DFT results

Calculations on a film of La2GeI2(0001) on barium trisulfide (101) with r2SCAN+rVV10 with HSE06 band edges yield a valence offset (film less substrate) of -0.0152 eV and a conduction offset (film less substrate) of -1.83 eV.
Calculations on a film of SrCuAs(10-10) on SiGe(110) with r2SCAN+rVV10 with HSE06 band edges yield a valence offset (film less substrate) of 0.46 eV and a conduction offset (film less substrate) of -0.03 eV.
With r2SCAN+rVV10 with HSE06 band edges, we obtain for a film of copper(I) bromide (110) on copper indium diselenide (110) (remark: not checked against measurements) a valence offset (film less substrate) of -0.23 eV and a conduction offset (film less substrate) of 1.22 eV.
Calculations on a film of rhombohedral gallium oxide (10-11) on SrCaSi(100) with r2SCAN+rVV10 with HSE06 band edges yield a valence offset (film less substrate) of -3.83 eV and a conduction offset (film less substrate) of -0.04 eV.
With r2SCAN+rVV10 with HSE06 band edges, we obtain for a film of strontium orthotitanate (001) on Al5C3N(0001) a valence offset (film less substrate) of -2.45 eV and a conduction offset (film less substrate) of -1.22 eV.
Calculations on a film of copper indium telluride (001) on zinc telluride (100), lattice match 2 with r2SCAN+rVV10 with HSE06 band edges (remark: not checked against measurements) yield a valence offset (film less substrate) of 0.47 eV and a conduction offset (film less substrate) of -0.74 eV.
Calculations on a film of cubic cadmium selenide (110) on magnesium orthogermanate (110) with r2SCAN+rVV10 with HSE06 band edges yield a valence offset (film less substrate) of 1.99 eV and a conduction offset (film less substrate) of -1.87 eV.
Calculations on P63/mmc MoS2(0001) on P3121 GaPO4(0001) with r2SCAN+rVV10 with HSE06 band edges yield a valence offset (film less substrate) of 2.16 eV and a conduction offset (film less substrate) of -3.11 eV.